Computed values

We ran OFR2 on Sr2ZrAlO6 (space group Fm-3m, #225) and found that its unit cell volume (Z = 4) is 495.8 Å³.

We ran r2SCAN on YGeO3 (space group P-1, #2) and found that its unit cell volume (Z = 8) is 560.8 Å³ and its volume per atom is 14.02 Å³.

We ran r²SCAN+rVV10 on W2HfMoS8 (space group P3m1) and found that its unit-cell volume (Z = 1) is 227.9 Å³.

When ZnSiN2 (space group I-42d) is calculated with r2SCAN, the unit cell volume is 163.8 Å³, the number of formula units Z is 4 and the volume per atom is 10.24 Å³.

We ran PBE on Li2Pt (space group P6/mmm) and found that its unit cell volume (Z = 1) is 41.27 Å³.

When IrPt3Ag4As (space group Amm2, #38) is calculated with r²SCAN+rVV10, the unit-cell volume is 291.8 Å³ and the number of formula units Z is 2.

We ran optB88-vdW on CaAs3 (space group C2/m, #12) and found that its cell volume is 381.1 Å³ and its number of formula units Z is 4.

We ran PBEsol on Mg2Cd3ZnS6 (space group P-4m2, #115) and found that its unit cell volume is 275.8 Å³ and its number of formula units Z is 1.